tetragonal TaP(001)/tetragonal InGaP2(100) [zincblende (110)] junction
functional: r2SCAN+rVV10
minimum distance across the interface d_min: 2.50 Å

cubic ZnGa2O4(100)/rhombohedral LiRhO2(10-14) junction
functional: r2SCAN+rVV10
minimum distance across the interface d_min: 1.92 Å
interfacial dipole: 1.10 eV